## cubic Np₃TlK₄O₁₂ (space group Im3̄m, cubic), Mössbauer hyperfine parameters of 237Np
DFT (r2SCAN) results
Np Mössbauer shift δ (w.r.t. NpAl₂): -58 mm/s

## tetragonal NpBr₄F (space group I4/m, tetragonal), Mössbauer hyperfine parameters of 237Np
r2SCAN+rVV10 results
Np Mössbauer shift δ (w.r.t. NpAl₂): -19 mm/s